First-principles data

Ti5Al3 (Cmmm) / HSE06 / cell volume V (Z = 2) 260.9 Å³
PbSrCrSnO6 (F-43m) / r2SCAN / unit cell volume 496.4 Å³ / number of atoms in the cell 40 / volume per atom 12.41 Å³
LiZn3B (No. 191) / MACE-MPA-0 (machine-learned potential) / unit cell volume 144.6 Å³ / number of formula units Z 2
K2Nb3Br9 (No. 12) / r2SCAN+rVV10 / cell volume V (Z = 4) 1616 Å³ / volume per atom 28.85 Å³
In2Ga3AlP6 (No. 8) / GFN1-xTB (tight binding) / volume of the conventional unit cell (Z = 2) 557.5 Å³
Sr2ZnN2 (Fmmm) / r2SCAN / cell volume V 381.4 Å³ / number of atoms in the cell 20
Li2AlBS4 (No. 82) / PBEsol / unit cell volume (16 atoms) 273.6 Å³
barium fluorogermanate (No. 225) / r2SCAN / unit-cell volume (Z = 4) 675.9 Å³
ZnInGe3 (No. 8) / OFR2 / unit cell volume 203.3 Å³ / number of formula units Z 2
Rb4MgP2 (No. 166) / r2SCAN / unit cell volume (hexagonal axes, Z = 3) 865.0 Å³ / volume per atom 41.19 Å³
InAl4P4As (No. 160) / BEEF-vdW / unit-cell volume (hexagonal axes) 674.3 Å³ / number of formula units Z 3
Co4As3PSeS3 (R3) / PBEsol / unit-cell volume (hexagonal axes, Z = 3) 500.3 Å³
Mg4AuCu3 (No. 123) / PBEsol / volume of the conventional unit cell 125.0 Å³ / number of atoms in the cell 8
BaPd4In6 (No. 187) / r2SCAN / volume of the unit cell 238.1 Å³ / number of atoms in the cell 11
Sn5Si3 (No. 8) / HSE06 / cell volume V 463.2 Å³ / number of formula units Z 2 / volume per atom 28.95 Å³
Sr2CdP2 (No. 36) / HSEsol / unit cell volume 524.2 Å³ / number of atoms in the cell 20 / volume per atom 26.21 Å³
β-triberyllium dinitride / rSCAN / volume of the conventional unit cell (Z = 2) 67.47 Å³ / volume per atom 6.747 Å³
tin antimonide (No. 107) / LDA / unit-cell volume (4 atoms) 114.6 Å³
TiAsPO6F2 (No. 156) / rVV10 / volume of the unit cell (11 atoms) 149.2 Å³ / volume per atom 13.57 Å³
CuPt-ordered GaAlAs2 (R3m) / PET-OMAD-S+D3(BJ) (machine-learned potential) / unit cell volume (hexagonal axes, 12 atoms) 265.8 Å³
KIF2 (No. 194) / HSE06 / volume of the unit cell (Z = 2) 213.8 Å³
Au4HfS4 (No. 121) / MACE-MPA-0 (machine-learned potential) / unit cell volume (Z = 2) 413.4 Å³ / volume per atom 22.96 Å³
BaPd3Au2 (No. 191) / PET-OMat-S (machine-learned potential) / cell volume (6 atoms) 126.6 Å³
Ti10Mn8FeRu (I4/mmm) / PBEsol / unit cell volume 515.8 Å³ / number of atoms in the cell 40
Rb3Sb2Br9 (No. 164) / vdW-DF2 / cell volume (14 atoms) 550.3 Å³
hafnium(IV) silicate (No. 216) / PET-OMAD-S+D3(BJ) (machine-learned potential) / unit-cell volume 547.4 Å³ / number of atoms in the cell 24 / volume per atom 22.81 Å³
LaBeON (I212121) / r2SCAN / volume of the conventional unit cell 191.7 Å³ / number of formula units Z 4
NbPt (R-3m) / r2SCAN-L / unit cell volume (hexagonal axes) 99.88 Å³ / number of atoms in the cell 6
Ba2CdTeO6 (No. 148) / SevenNet-0+D3(BJ) (machine-learned potential) / unit cell volume (hexagonal axes, 30 atoms) 448.0 Å³
In3P2Sb (No. 156) / PET-OMAD-S (machine-learned potential) / conventional cell volume (Z = 1) 169.3 Å³
LaSc2S4Cl (No. 123) / r2SCAN / volume of the unit cell 229.4 Å³ / number of formula units Z 1
Co2PdNiGe4 (No. 6) / vdW-DF-cx / unit cell volume (Z = 1) 111.2 Å³